CoNiCu6 (space group P4/mmm); r2SCAN (remark: another spin order may be lower); total spin moment per formula unit: 1.77 μB
thortveitite-type copper pyroarsenate; r2SCAN+U; net moment per formula unit: 0.00 μB
ScCo4Si2 (space group P42/mnm); r2SCAN; magnetic moment per formula unit: 5.57 μB
Hf2SiAsTe2 (space group P-4m2); r2SCAN+D4; total spin moment: 0.00 μB/formula unit
SrAg2F6 (space group Cmcm); r2SCAN; magnetic moment per formula unit: 0.00 μB
V9O17 (space group P-1); sX-LDA; total magnetic moment: 11.00 μB/formula unit
Gd2YO3ClF2 (space group P4/nmm); r2SCAN+rVV10; net magnetic moment: 0.00 μB/formula unit
Zr2SnN (space group P63/mmc); PBEsol; net magnetic moment: 0.00 μB/formula unit
NiPt8Ga2 (space group C2/m); r2SCAN; total magnetic moment per formula unit: 1.25 μB
DyNi2Ga (space group Pna21); r2SCAN (remark: 4f moments left out); total spin moment: 0.00 μB/formula unit
Co4PtGe (space group Amm2); r2SCAN; total spin moment: 7.12 μB/formula unit
PbBiFeHfO6 (space group R3); r2SCAN+U; total magnetic moment per formula unit: 0.00 μB
Fe4SbAs (space group P4mm); PBEsol (remark: another spin order may be lower); net magnetisation: 6.94 μB per formula unit
CaLa3Rh2 (space group C2/m); r2SCAN; total spin moment: 0.45 μB/formula unit
La2AsTe (space group P4/mmm); r2SCAN+rVV10; net moment per formula unit: 0.00 μB
α-manganese(II) sulfate; mBJ (remark: other calculations of this phase find no net moment); magnetic moment per formula unit: 5.00 μB
TaCr6Sn2Ge4 (space group P6/mmm); PBE; total magnetic moment: 0.01 μB/formula unit
SrCaAlAsO6 (space group Cm); r2SCAN; net magnetic moment: 0.00 μB/formula unit
Cd4Fe6MoO16 (space group C2); r2SCAN; magnetic moment: 0.00 μB/formula unit
LiAg3Pt2O6 (space group C2/m); HSE06; magnetic moment: 0.00 μB per formula unit
rubidium peroxide (Rb2O2) (space group Pnma); r2SCAN; net magnetic moment: 0.00 μB/formula unit
NaTlO (space group R-3m); r2SCAN+rVV10; total magnetic moment per formula unit: 0.00 μB
Lu2CSb (space group P63/mmc); r2SCAN; total magnetic moment: 0.00 μB/formula unit
Ca3FeO6 (space group R-3); r2SCAN; net magnetic moment: 4.0 μB per formula unit
NaSrPt2 (space group P-6m2); r2SCAN+rVV10; total magnetic moment: 0.00 μB/formula unit
Zr3AlN (space group Cmcm); rev-vdW-DF2; net magnetisation: 0.00 μB per formula unit
Ca2LaZn (space group P4mm); r2SCAN; total spin moment per formula unit: 0.00 μB
Ce3GeN (space group Pm-3m); PBEsol+SOC (remark: another spin order may be lower); total spin moment: 1.51 μB/formula unit
Co3AlO6 (space group Pc); r2SCAN; total spin moment: 0.00 μB/formula unit
Th4TiN5 (space group Pmmn); r2SCAN; magnetic moment: 0.00 μB/formula unit
Y5Ga4 (space group Pnma); r2SCAN; net moment: 0.00 μB/formula unit
Al2RuVO6 (space group C2); r2SCAN+U; magnetic moment per formula unit: 1.0 μB